Al₁₀WNb (space group P312) was studied in GGA-PBEsol, where its conventional cell volume (Z = 1) equals 186.7 Å³.
nickeline (NiAs) (space group P63/mmc) was studied in DFT-LDA, where its conventional cell volume equals 54.05 Å³, its number of atoms in the cell equals 4 and its volume per atom equals 13.51 Å³.